DFT (r2SCAN) gives Sr₂Sc₂(B₂O₅)(BO₃)₂ [#2] a net moment per formula unit of 0.00 μB. DFT-PBEsol gives MnFe₂NiGe₂ [#156] (remark: another spin order may be lower) a magnetic moment per formula unit of 5.64 μB. r2SCAN+U predicts that Fe₂O₃ [#84] has a magnetic moment per formula unit of 0.00 μB. DFT (r2SCAN) predicts that La2MgO2Se2 [P42/nmc] has a magnetic moment of 0.00 μB per formula unit.